SCAN gives RaP₂O₆ (#162) an E_form of -2.52 eV/atom.
r²SCAN gives KGa(SeO4)2 (C2/m) an E_form of -1.23 eV/atom.
PET-OMat-S (machine-learned potential) gives Cr₃Te₄ (#148) an E_form of -0.10 eV/atom.
r²SCAN gives SrMg₉Zn₂ (#141) an E_form of -0.10 eV/atom.
r²SCAN predicts that Na₂PtH₂F₈ (#12) has an E_form of -2.11 eV/atom.
LDA gives TaNbRh₂In (#63) (remark: doubtful: it includes the strain energy of another functional's geometry) an E_form of -0.36 eV/atom.
GGA-PBEsol gives CdInBiTe (#160) an E_form of -0.14 eV/atom.
r2SCAN0 gives LaMoO4 (C2/c) an E_form of -2.91 eV/atom.